Q: What does DFT (r2SCAN) give for Ba2 Hf1 O6 Sn1 [Fm-3m]?
A: The highest infrared-active longitudinal optical mode frequency is 698 cm^-1.